First-principles data

At the r²SCAN+U level, MnGeO<sub>4</sub> (Cmmm, #65) shows a maximum phonon frequency of 846 cm⁻¹, an average phonon frequency of 448 cm⁻¹, a Debye temperature from the mean phonon frequency of 860 K, an energy of zero-point lattice vibrations of 83.4 meV atom⁻¹ and a specific heat capacity at constant volume c<sub>V</sub> (T = 298 K) of 0.531 J/g·K. At the r²SCAN+rVV10 level, C14H26CoO6 (P-1) shows a maximum phonon frequency of 3332 cm⁻¹, a maximum longitudinal phonon frequency at the Gamma point of 3332 cm⁻¹, an average phonon frequency of 1216 cm⁻¹, a Debye temperature from the mean phonon frequency of 2333 K, a largest phonon band gap of 1410 cm⁻¹ and an energy of zero-point lattice vibrations of 226.2 meV atom⁻¹. At the r²SCAN level, B19 AuTi shows a maximum phonon frequency of 234 cm⁻¹, an average phonon frequency of 140 cm⁻¹, a Debye temperature from the mean phonon frequency of 269 K, a largest phonon band gap of 0 cm⁻¹, an energy of zero-point lattice vibrations of 26.1 meV atom⁻¹ and a specific heat capacity at constant volume c<sub>V</sub> (T = 298 K) of 0.195 J/g·K. At the r²SCAN level, RhSbS (Pca21) shows a maximum phonon frequency of 354 cm⁻¹, an average phonon frequency of 214 cm⁻¹, a Debye temperature from the mean phonon frequency of 411 K, a largest phonon band gap of 29 cm⁻¹, an energy of zero-point lattice vibrations of 39.8 meV atom⁻¹ and a specific heat capacity at constant volume c<sub>V</sub> (T = 298 K) of 0.264 J/g·K. At the r²SCAN+rVV10 level, NbCuK<sub>2</sub>S<sub>4</sub> (Fddd, #70) shows a maximum phonon frequency of 465 cm⁻¹, a maximum longitudinal phonon frequency at the Gamma point of 463 cm⁻¹, an average phonon frequency of 185 cm⁻¹, a Debye temperature from the mean phonon frequency of 355 K, a largest phonon band gap of 147 cm⁻¹ and an energy of zero-point lattice vibrations of 34.5 meV atom⁻¹. According to r²SCAN, Rb<sub>2</sub>NaCoC<sub>6</sub>N<sub>6</sub> (P2<sub>1</sub>/c, #14) has a maximum phonon frequency of 2214 cm⁻¹, an average phonon frequency of 505 cm⁻¹, a Debye temperature from the mean phonon frequency of 969 K, a largest phonon band gap of 1584 cm⁻¹, an energy of zero-point lattice vibrations of 93.9 meV atom⁻¹ and a specific heat capacity at constant volume c<sub>V</sub> (T = 298 K) of 0.718 J/g·K. According to r²SCAN, CaAlB3O7 (Cmme) has a maximum phonon frequency of 1401 cm⁻¹, a maximum longitudinal phonon frequency at the Gamma point of 1400 cm⁻¹, an average phonon frequency of 605 cm⁻¹, a Debye temperature from the mean phonon frequency of 1160 K, a largest phonon band gap of 7 cm⁻¹ and an energy of zero-point lattice vibrations of 112.5 meV atom⁻¹. According to r²SCAN, GaZr<sub>3</sub>C<sub>2</sub> (P6<sub>3</sub>/mmc, #194) has a maximum phonon frequency of 624 cm⁻¹. According to r²SCAN, orthorhombic lanthanum indium oxide (Pnma, #62) has a maximum phonon frequency of 611 cm⁻¹, an average phonon frequency of 283 cm⁻¹, a Debye temperature from the mean phonon frequency of 544 K, a largest phonon band gap of 19 cm⁻¹, an energy of zero-point lattice vibrations of 52.7 meV atom⁻¹ and a specific heat capacity at constant volume c<sub>V</sub> (T = 298 K) of 0.345 J/g·K. At the r²SCAN level, Bi<sub>2</sub>YO<sub>4</sub>Cl (P4/mmm, #123) shows a maximum phonon frequency of 591 cm⁻¹, a maximum longitudinal phonon frequency at the Gamma point of 554 cm⁻¹, an average phonon frequency of 264 cm⁻¹, a Debye temperature from the mean phonon frequency of 506 K, a largest phonon band gap of 0 cm⁻¹ and an energy of zero-point lattice vibrations of 49.0 meV atom⁻¹. According to r²SCAN, A15 RhV<sub>3</sub> has a maximum phonon frequency of 339 cm⁻¹, an average phonon frequency of 219 cm⁻¹, a Debye temperature from the mean phonon frequency of 420 K, a largest phonon band gap of 0 cm⁻¹, an energy of zero-point lattice vibrations of 40.7 meV atom⁻¹ and a specific heat capacity at constant volume c<sub>V</sub> (T = 298 K) of 0.354 J/g·K. According to r²SCAN, strontium acetylide-II (C2/c, #15) has a maximum phonon frequency of 1918 cm⁻¹, an average phonon frequency of 381 cm⁻¹, a Debye temperature from the mean phonon frequency of 732 K, a largest phonon band gap of 1561 cm⁻¹, an energy of zero-point lattice vibrations of 70.9 meV atom⁻¹ and a specific heat capacity at constant volume c<sub>V</sub> (T = 298 K) of 0.551 J/g·K.